DFT results

r2SCAN meta-GGA run on SrLa2Ag2Al7 intermetallic [R-3m] finished: unscreened Drude plasma energy = 3.96 eV, minimum unscreened ħω_p over polarizations = 3.47 eV, lowest volume plasmon energy Ep = 12.73 eV, Q_LSP (−ε′/ε″) at 633 nm = 0.14, αs (opaque sample) = 38 %, luminous transmittance of a 10 nm thick film = 16 %
r2SCAN meta-GGA run on ZrTa4 intermetallic [I4/m] (remark: metallic, and in good metals electrons carry most of the heat) finished: Pugh's ratio B/G = 3.24, longitudinal wave velocity = 4.07 km/s, S-wave velocity VS = 1.90 km/s, average sound velocity = 2.14 km/s, Debye temperature TD = 239 K, minimum lattice thermal conductivity = 0.62 W m-1 K-1
r2SCAN meta-GGA run on TmPt2Sn intermetallic [P63/mmc], 119Sn nuclear gamma resonance (NGR) spectrum finished: chemical isomer shift of tin relative to SnO2 or CaSnO3 = 1.48 mm/s, quadrupole splitting (QS) at the Sn site = -1.49 mm/s, electric field gradient Vzz at Sn = 17.9 ×10²¹ V/m², quadrupole asymmetry parameter for tin = 0.00
r2SCAN meta-GGA run on AlSiCN [P3m1] finished: root-mean-square displacement of Al along one axis at 298 K = 0.055 Å, root-mean-square displacement of Si along one axis at 298 K = 0.050 Å, root-mean-square displacement of C along one axis at 298 K = 0.056 Å, root-mean-square displacement of N along one axis at 298 K = 0.056 Å